{"formula": "Ba2AgAuZn", "sg": "P21/m", "xc": "DFT-r2SCAN", "Im ε_inter at ħω = 0.5 eV": 67, "Im ε_inter at ħω = 0.75 eV": 47, "Im ε_inter at ħω = 1 eV": 35, "Im ε_inter at ħω = 1.25 eV": 25, "Im ε_inter at ħω = 1.5 eV": 19, "Im ε_inter at ħω = 2 eV": 9.9}
{"formula": "monoclinic La5O10Te2Cl3", "sg": "C2/m, monoclinic", "xc": "DFT-r2SCAN", "E_f [eV per atom]": -2.91}
{"formula": "CaAl2Se2S2", "sg": "Cccm", "xc": "AFQMC on cohesion (against r2SCAN)", "AFQMC correction to the cohesive energy [eV per atom]": 0.03}
{"formula": "Y2Cu2In", "sg": "P4/mbm", "xc": "DFT-r2SCAN", "mean onsite force constant of the yttrium atoms [N/m]": 90, "mean onsite force constant of the copper atoms [N/m]": 68, "mean onsite force constant of the indium atoms [N/m]": 63}
{"formula": "hexagonal Eu4OI6", "sg": "P6_3mc, hexagonal", "xc": "r2SCAN+rVV10", "me* in the ab plane [mₑ]": 1.6, "me* along c [mₑ]": 1.1}
{"formula": "triclinic C16H15NO3S", "sg": "P-1, triclinic", "xc": "r2SCAN+rVV10", "average QTAIM charge of C [e]": 0.05, "average QTAIM charge of H [e]": 0.10, "average QTAIM charge of O [e]": -1.30, "average QTAIM charge of N [e]": -1.41, "average QTAIM charge of S [e]": 3.12}
{"formula": "monoclinic Tl2Fe(SO4)2·6H2O", "sg": "P2_1/c, monoclinic", "xc": "DFT-HSE06", "theoretical VBM–CBM gap [eV]": 3.88}
{"formula": "rhombohedral PuAcLi2O6", "sg": "R-3, rhombohedral", "xc": "DFT-r2SCAN", "basal-plane hole effective mass [mₑ]": 7.9, "effective mass of holes in the c direction [mₑ]": 9.3}
{"formula": "HfRhP", "sg": "Pnma", "xc": "DFT-r2SCAN", "elastic constant C44 [GPa]": 118, "elastic constant C55 [GPa]": 122, "elastic constant C66 [GPa]": 130}
{"formula": "cubic Cs2PbCl6(100) grown on cubic CuCl(100), fit 2", "xc": "r2SCAN+rVV10", "interfacial work of separation [J m-2]": 0.285, "smallest cross-interface atomic separation [Å]": 2.23, "dipole-induced potential shift at the interface [eV]": -0.212}
{"formula": "rhombohedral BiAgMg", "sg": "R3m, rhombohedral", "xc": "r2SCAN+rVV10", "average QTAIM charge of Mg [e]": 1.55, "average QTAIM charge of Ag [e]": -0.83, "average QTAIM charge of Bi [e]": -0.72}
{"formula": "Ga/ZrO2", "xc": "DFT-r2SCAN", "remark": "a learned potential made the glass", "separated-electrode WF [eV]": 4.180, "unrelaxed work of adhesion [J m-2]": 0.840}
{"formula": "β-TeO3", "xc": "DFT-r2SCAN", "shear modulus [GPa]": 116, "E [GPa]": 259, "ν": 0.12, "density [g/cm3]": 6.32, "incompressibility K [GPa]": 104, "elastic anisotropy (universal index)": 2.6, "experiment": "density = 5.07 g/cm³"}
{"formula": "hexagonal AgMg5", "sg": "P-62m, hexagonal", "xc": "DFT-r2SCAN", "ratio of absorption cross-section to particle volume for a small sphere suspended in water at wavelengths of 400 to 700 nm [μm²/μm³]": 5.4, "ratio of absorption cross-section to particle volume for a small sphere suspended in water at wavelengths of 700 to 1350 nm [μm²/μm³]": 1.8}
{"formula": "TaN(10-10) (P-62m) grown on cubic CaSe(100), fit 2", "xc": "r2SCAN+rVV10", "smallest cross-interface atomic separation [Å]": 2.38, "dipole-induced potential shift at the interface [eV]": 0.839}
{"formula": "tetragonal InRh4NbMg2", "sg": "P4/mmm, tetragonal", "xc": "DFT-r2SCAN", "ωp [eV]": 3.47, "√⟨v_F²⟩ [×10⁵ m/s]": 5.46, "interconnect figure of merit ρλ [×10⁻¹⁶ Ω m²]": 23.9, "smallest principal plasma frequency [eV]": 3.17, "max. plasma freq. [eV]": 4.00, "ρλ product along the best axis [×10⁻¹⁶ Ω m²]": 17.4}
{"formula": "cubic CuPtLaCa", "sg": "F-43m, cubic", "xc": "DFT-r2SCAN", "E_f [eV per atom]": -0.61}
{"formula": "a-Al24.3Hf13.1O62.6", "xc": "r2SCAN+rVV10", "remark": "a learned potential made the glass", "density [g/cm3]": 5.86}
{"formula": "tetragonal HfFr4S4", "sg": "I-42m, tetragonal", "xc": "r2SCAN+rVV10", "basal-plane hole effective mass [mₑ]": 3.1, "effective mass of holes in the c direction [mₑ]": 1.8}
{"formula": "orthorhombic Ag3Sn(001) contact to rhombohedral LiNbO3(11-20)", "xc": "r2SCAN+rVV10 with HSE06 band edges", "remark": "this method failed a lab check: a barrier's change between two metals on one substrate", "Ec − EF at the interface [eV]": 0.358, "EF − Ev at the interface [eV]": 4.68}
{"formula": "monoclinic PuPb2NaCl8", "sg": "P2/m, monoclinic", "xc": "r2SCAN+U", "first-neighbor distance r(Pu–Cl) [Å]": 2.73, "first-neighbor distance r(Pb–Cl) [Å]": 2.80, "first-neighbor distance r(Na–Cl) [Å]": 2.82}
{"formula": "monoclinic Ir3Co2V4", "sg": "C2/m, monoclinic", "xc": "DFT-r2SCAN", "ρλ product along the least favorable axis [×10⁻¹⁶ Ω m²]": 25.5}
{"formula": "orthorhombic AgCo5Y12", "sg": "Immm, orthorhombic", "xc": "DFT-r2SCAN", "DOS at EF [per eV per atom]": 0.70}
{"formula": "V/InGaAs2(110)", "xc": "r2SCAN with HSE06 band edges", "remark": "this method failed a lab check: a barrier's change between two contacts on one III–V crystal; this method failed a lab check: a barrier's change between two nitrides or other such compounds on Si or Ge", "Ec − EF at the interface [eV]": 0.00273, "EF − Ev at the interface [eV]": 0.516}
{"formula": "BaMgO2", "sg": "P3121", "xc": "DFT-r2SCAN", "E_f [eV per atom]": -2.81}
{"formula": "tetragonal Al2BaTe4", "sg": "P4/nbm, tetragonal", "xc": "G0W0 with spin-orbit coupling", "theoretical VBM–CBM gap [eV]": 2.63}
{"formula": "rhombohedral InAg8Ca3", "sg": "R3m, rhombohedral", "xc": "DFT-r2SCAN", "principal component of the electric field gradient at the indium site [×10²¹ V/m²]": 1.53, "indium electric field gradient (EFG) asymmetry parameter": 0.00, "magnitude of e²qQ/h at the In site [MHz]": 28.6, "maximum indium nuclear quadrupole resonance (NQR) frequency [MHz]": 4.77}
{"formula": "cubic SnF3(111) grown on rhombohedral MoS2(0001)", "xc": "r2SCAN+rVV10", "interfacial work of separation [J m-2]": 0.168, "smallest cross-interface atomic separation [Å]": 3.10, "dipole-induced potential shift at the interface [eV]": 0.268}
{"formula": "tetragonal Sn3AuTe2", "sg": "I4/mmm, tetragonal", "xc": "r2SCAN+rVV10", "ratio of absorption cross-section to particle volume for a small sphere suspended in water at wavelengths of 400 to 700 nm [μm²/μm³]": 10, "ratio of absorption cross-section to particle volume for a small sphere suspended in water at wavelengths of 700 to 1350 nm [μm²/μm³]": 2.9}
{"formula": "Ga2Au2ScY", "case": "thin film exposing the (11-20) face, film thickness ~9 Å", "xc": "HISS+SOC", "electronic density of states near the Fermi level (within about 0.2 eV) [states/eV per atom]": 0.356}
{"formula": "hexagonal TiSiC2", "sg": "P6_3mc, hexagonal", "xc": "DFT-PBEsol", "V/N [Å^3/atom]": 11.5}
{"formula": "rhombohedral ZnCuS2", "sg": "R3m, rhombohedral", "xc": "DFT-r2SCAN", "incompressibility [GPa]": 83}